Simulation summary

Formula & Symmetry & Case & Functional & Result \\
\hline
LaAuAs2 & #62 & - & DFT (r2SCAN) & hull distance 10 meV/atom; E_coh per atom 4.20 eV atom⁻¹; density of states at the Fermi energy 0.13 per eV per atom; Sommerfeld constant without mass enhancement 1.20 mJ/(mol K²); theoretical density 8.83 g/cm³; ΔHf (incl. SOC) -0.931 eV atom⁻¹ \\
LaNiSn2 & Cmcm & - & PBEsol+DMFT & γel 5.148 mJ/(mol K²) \\
Zr3Ta14Mn13 & #123 & double counting: fixed, bands: r2scan, kelvin: 600 & r²SCAN+DMFT at 600 K with a fixed double counting & proportion of states on the magnetic ions at the poorer edge of the DMFT band gap, defined as 0 if the gap is absent or set by a broad band 0.00 %; electronic heat capacity coefficient by DMFT 30 mJ/(mol K²) \\
Sr2CaLaTe4 & #10 & - & r²SCAN+rVV10 & hull distance 36 meV/atom; E_coh per atom 4.47 eV atom⁻¹; density of states at the Fermi energy 0.30 per eV per atom; Sommerfeld constant without mass enhancement 5.68 mJ/(mol K²); theoretical density 5.17 g/cm³; ΔHf (incl. SOC) -1.919 eV atom⁻¹ \\